First-principles data

crystal, space group, theory, result
beta-Si3N4, P63/m, PET-MAD-S 1.6+D3(BJ) (machine-learned potential), unit-cell volume 144.3 Å³; number of formula units Z 2; volume per atom 10.31 Å³
Hg2PbSiAs4, "I-42m, No. 121", r²SCAN, unit-cell volume (Z = 2) 434.2 Å³; volume per atom 27.14 Å³